Mg₂₁Ti₆O₂₆ (#225) / DFT (r2SCAN) / volume of the conventional unit cell (Z = 4): 2025 Å³
TiCu₂Al₄ (#166) / DFT (r2SCAN) / volume of the conventional unit cell (hexagonal axes, Z = 3): 313.1 Å³ / volume per atom: 14.91 Å³
HfPb₂GeO₈ (#35) / DFT (r2SCAN) / volume of the conventional unit cell (24 atoms): 297.2 Å³
TiReAs₂ (#26) / PET-OMat-S (machine-learned potential) / volume of the conventional unit cell: 131.2 Å³ / number of atoms in the cell: 8 / volume per atom: 16.40 Å³
Ba₅GeBr₅ (#12) / r2SCAN+rVV10 / volume of the conventional unit cell: 873.4 Å³ / number of formula units Z: 2
LiAlAs₂O₇ (#5) / r2SCAN+rVV10 / volume of the conventional unit cell (22 atoms): 235.2 Å³ / volume per atom: 10.69 Å³
Cd₁₀P₂O₄S₉F₄ (#1) / r2SCAN+rVV10 / volume of the conventional unit cell (29 atoms): 589.3 Å³
Ta₂NbAl₆ (#21) / DFT-PBE / volume of the conventional unit cell (Z = 2): 305.0 Å³ / volume per atom: 16.95 Å³
WMoO₆ (#225) / DFT-PBEsol / volume of the conventional unit cell: 438.1 Å³ / number of atoms in the cell: 32 / volume per atom: 13.69 Å³
Rb₃K₃Se₄S₂ (#189) / r2SCAN+rVV10 / volume of the conventional unit cell (Z = 1): 416.8 Å³ / volume per atom: 34.73 Å³
TaCu (#129) / EAM (force field) (remark: doubtful: it relaxed to a cell whose proportions differ from the given one's by over 8%) / volume of the conventional unit cell (4 atoms): 60.42 Å³ / volume per atom: 15.11 Å³
Rh₂Ni (#59) / MACE-MPA-0 (machine-learned potential) / volume of the conventional unit cell (6 atoms): 79.72 Å³
EuZnGe (#194) / DFT (r2SCAN) / volume of the conventional unit cell: 136.4 Å³ / number of atoms in the cell: 6 / volume per atom: 22.73 Å³
Co₃PdPt₂ (#193) / DFT (r2SCAN) / volume of the conventional unit cell (Z = 2): 160.2 Å³
PbCO3 (R3m) / r2SCAN+rVV10 / volume of the conventional unit cell (hexagonal axes): 191.4 Å³ / number of atoms in the cell: 15 / volume per atom: 12.76 Å³
Ge₅Si₃C₂ (#160) / hybrid DFT (HSE06) / volume of the conventional unit cell (hexagonal axes): 522.0 Å³ / number of formula units Z: 3